Computed values

With r2SCAN+rVV10, we obtain for RbSbTe₄ (space group P1̄, No. 2) a total magnetic moment of 0.00 μB/formula unit.

With r2SCAN+U, we obtain for Li₂Mn₃Fe₂O₁₀ (space group Cm, No. 8) a total magnetic moment of 0.00 μB/formula unit.

With MS0, we obtain for Co₂Ni₃ (space group C2/m, No. 12) a total magnetic moment of 5.81 μB/formula unit.

Calculations on Ca₃MnCuO₅ (space group Imm2, No. 44) with LDA+SOC (remark: another spin order may be lower) yield a total magnetic moment of 3.69 μB/formula unit.

With N12, we obtain for MnMg₃Se₄ (space group P4̄2m, No. 111) a total magnetic moment of 0.00 μB/formula unit.

With r2SCAN, we obtain for Y2In3N5 (space group P3m1) a total magnetic moment of 0.07 μB/formula unit.

With r2SCAN+rVV10, we obtain for AgAl₃Te₅ (space group P4̄, No. 81) a total magnetic moment of 0.00 μB/formula unit.

Calculations on UPu₂S₆ (space group Immm, No. 71) with r2SCAN yield a total magnetic moment of 10.00 μB/formula unit.